| Crystal | Symmetry | Method | Remark | Energy of mixing from BaO and SrO in the P42/mnm structure [meV/atom] |
|---|---|---|---|---|
| ordered Ba0.5Sr0.5O | Cmmm | r2SCAN | doubtful: the cell and its end members may not have kept one structure | 5.757 |